First-principles data

Crystal; Symmetry; Method; Result
Sr2Ni3F10; C2/m, No. 12; r2SCAN+U; energy offset ΔE to the next same-spin valence band 0.00 eV
RbMgFeF6; Imma, No. 74; r2SCAN+U; energy offset ΔE to the next same-spin valence band 0.40 eV
Zn2Co3O8; P6_3mc, No. 186; r2SCAN+U; energy offset ΔE to the next same-spin valence band 0.00 eV
K2MnGeSe4; I-42m, No. 121; r2SCAN+rVV10; energy offset ΔE to the next same-spin valence band 0.00 eV
Na5TcO4F2; Amm2, No. 38; r2SCAN; energy offset ΔE to the next same-spin valence band 0.13 eV
Li6CoCl8; Fm-3m, No. 225; r2SCAN+U; energy offset ΔE to the next same-spin valence band 0.15 eV
Ac2Mn2O3Se2; I4/mmm; r2SCAN; energy offset ΔE to the next same-spin valence band 0.06 eV
Gd2PbAt2; P-3m1; r2SCAN+rVV10; energy offset ΔE to the next same-spin valence band 0.00 eV
CaCe(CO3)2F; C2/c; r2SCAN+U; "energy offset ΔE to the next same-spin valence band 0.00 eV; absolute energy difference between the majority- and minority-spin VBMs 2.09 eV"
Ce3CCl5; C2/c, No. 15; r2SCAN+U; "energy offset ΔE to the next same-spin valence band 0.00 eV; absolute energy difference between the majority- and minority-spin VBMs 0.71 eV"
HgUBr6; P-1, No. 2; r2SCAN+U; energy offset ΔE to the next same-spin valence band 0.00 eV
KCuMoCl6; C2/c, No. 15; r2SCAN+U+rVV10; energy offset ΔE to the next same-spin valence band 0.00 eV